Q: What does r2SCAN meta-GGA give for CaNb(PO4)2 [C2/m]?
A: The volume is 12.9 Å^3/atom.

Q: What does r2SCAN with HSE06 band edges give for Si_As in arsenic anhydride [P41212] (4a site (0.72, 0.72, 0), in equilibrium with the host's decomposition products) (remark: further charges may be stable)?
A: The charge-state +1 formation energy (EF at the VB maximum) is 2.84 eV, the charge-state 0 formation energy (EF at the VB maximum) is 2.10 eV and the charge-state -1 formation energy (EF at the VB maximum) is 3.38 eV.

Q: What does r2SCAN meta-GGA give for ThIn [Pbcm]?
A: The smallest indium–indium separation d_min is 3.06 Å, the first-neighbor distance r(Th–In) is 3.17 Å and the smallest thorium–thorium separation d_min is 3.26 Å.

Task: estimate the PBEsol+DMFT result for Cu_Fe (next to 6 Fe, 5 Mn and 3 Ni) in Mn3Fe3Ni [R3m] (1 out of 12).
Answer: largest long-lived d-shell local moment in the paramagnetic state 1.840 μB and max. instantaneous d moment 2.664 μB